Computed values

| Formula | Space group | System | Functional | Remark | Result |
|---|---|---|---|---|---|
| LaAgOSe | P4/nmm | - | r2SCAN | - | rms displacement at 298 K (Se, c) 0.096 Å; rms displacement at 298 K (Se, perpendicular to c) 0.100 Å |
| BaSnOS | Pbcm | - | r2SCAN | - | r2SCAN gap without the coupling 2.95 eV |
| ZrZnGa | P63/mmc | - | r2SCAN | - | states at the Fermi level 0.34 per eV per atom |
| keatite (silica) | P4_32_12 | +1.2% shear strain between [001] and [110] | Vashishta (force field) | - | energy relative to the unstrained cell -0.757 meV/atom; shear stress 0.102 GPa |
| SrPt4P6 | C2/c | - | r2SCAN | - | bulk modulus 154 GPa |
| Ga7P2As3Sb2 | R3m | - | PBEsol+D3(BJ) | doubtful: it includes the strain energy of another functional's geometry | formation energy -0.19 eV per atom |
| KPbAsCl6 | P312 | - | r2SCAN+rVV10 | - | nearest neighbours (As–Cl) 2.51 Å; nearest neighbours (Pb–Cl) 2.88 Å; nearest neighbours (K–Cl) 3.09 Å |
| amorphous Zr58Ta42 oxide | - | - | r2SCAN+rVV10 | a learned potential made the glass | density 6.613 g/cm³; Young's modulus 117.801 GPa; mean coordination of the cations 6.237; mean bond length 2.074 Å; formation energy -3.372 eV/atom |